DFT results

phonons alone in PBEsol, at 300 K gives BaCo2Ga9 (P6/mmm) a mean free path of electrons at 300 K of 15.9 nm. phonons alone in PBEsol, at 300 K gives L11 PtCu a mean free path of electrons at 300 K of 28.2 nm.